Computed values

With PBEsol+DMFT, we obtain for AgCo (P4/nmm) (lattice fixed to that of CoPt) a Sommerfeld coefficient γ of 34.78 mJ/(mol K²).